compound  space group  lab value  theory  result
R-3c Ba3W2O9(01-12) on F-43m InP(110)  -  -  r2SCAN+rVV10  interfacial work of separation 0.611 J/m²; minimum interfacial distance 2.31 Å; interface dipole Δ -1.31 eV
orthorhombic CsB3O5  P2_12_12_1  optical gap 7.42 eV (absorption edge)  optB86b-vdW  calculated lowest direct bandgap 5.55 eV
rhombohedral Ti2GaN  R-3m  -  PET-OMat-S (machine-learned potential)  lowest zone-center optical phonon frequency (negative if imaginary) 130.6 1/cm
CuMoTeO6  P-421m  -  r2SCAN+rVV10 shifted to the HSE06 gap  refractive index for 589 nm light polarised normal to the c axis 2.45; c-axis refractive index at 589 nm 2.12